PtCrO2 (R-3m)
functional: hybrid DFT (HSE06)
theoretical band gap: 0.00 eV

TlLaSe2 (R-3m)
functional: hybrid DFT (HSE06)
theoretical minimum direct band gap: 2.68 eV
theoretical band gap in the presence of spin-orbit coupling: 2.06 eV

Ba3Ag2Ga9 (Immm)
functional: DFT (r2SCAN)
real part of the dielectric constant at a wavelength of 633 nm: -2.6
imaginary part of the dielectric function at 633 nm: 27

GeSi7 (R3m)
functional: DFT (PBEsol)
remark: without LO-TO splitting
highest optical phonon frequency at Γ: 500 cm^-1

Mg2HgZnSe4 (R3m)
functional: DFT (PBEsol)
ρ_calc: 5.056 g/cm^3
mean nearest-neighbor separation: 2.537 Å
lattice parameter a: 4.176 Å
unit-cell parameter c: 41.13 Å
mean bond length between the Se site and its 4 nearest neighbours: 2.564 Å

Ti9Al3C2N (P-3m1)
functional: DFT-LDA
near-Fermi-level density of states (DOS, window half-width ≈ 0.4 eV): 0.810 states/eV per atom

LaCu8Al4 (I4/mmm)
functional: DFT (r2SCAN)
ρλ product along the least favorable axis: 15.0 ×10⁻¹⁶ Ω m²

V2O3F2 (C2/m)
functional: r2SCAN+U+rVV10
bulk elastic modulus: 71 GPa

TmMn6Ga2Sn4 (P6/mmm)
functional: DFT (r2SCAN)
average net Bader charge per Tm atom: 1.56 e
average net Bader charge per Mn atom: 0.23 e
average net Bader charge per Ga atom: -0.74 e
average net Bader charge per Sn atom: -0.37 e

monoclinic ZrO2 (P21/c), Ti on Zr's site
functional: r2SCAN, against HSE06's band edges
donor depth below E_c: 4.50 eV
acceptor ionisation energy (E_A − E_V): 4.03 eV
depth of the defect's deepest level from the nearer band edge: 1.18 eV
defect luminescence band maximum: 3.17 eV
classical carrier capture barrier ΔE_b: 2.92 eV

Cs3RbS2 (P-4m2), at p = 0.5 GPa
functional: mBEEF
cell volume per atom: 43.7 Å³/atom

Zn2VO4 (P4122)
functional: r2SCAN+U
maximum spin moment within an atomic sphere: 0.81 μ_B
splitting between spin-up and spin-down bands averaged over the top 1 eV of filled states: 0.012 eV
average spin splitting in the lowest 1 eV of unoccupied states: 0.007 eV
energy of the most stable non-altermagnetic spin configuration with respect to the most stable altermagnetic one: 0.5 meV per magnetic atom

BaSrNiGe (R3m)
functional: r2SCAN+rVV10
C11: 51.8 GPa
C12: 23.0 GPa
C13: 5.7 GPa
C33: 33.7 GPa
C44: 2.5 GPa
C14: 0.9 GPa

Mg3AlSb3 (Pnma)
functional: DFT (r2SCAN)
E_f: -0.34 eV atom⁻¹

Rb2NaAl6F21 (C2), V_F, crystallographic site 4c, frac. coords. [0.14, 0.72, 0.12]
functional: r2SCAN with HSE06 band edges
remark: By its imaginary polar vibration the perfect crystal would distort at 0 K, and these numbers are for the undistorted form
trap level E_t − E_v (+1/0): 7.28 eV
trap depth E_c − E_t (+1/0): 2.28 eV
trap level E_t − E_v (0/−1): 8.39 eV
trap depth E_c − E_t (0/−1): 1.18 eV

melt-quenched amorphous Ge30As8Sb16Te46
functional: r2SCAN with HSE06's shift
remark: a learned potential made the glass
optical constant n at 1550 nm: 4.794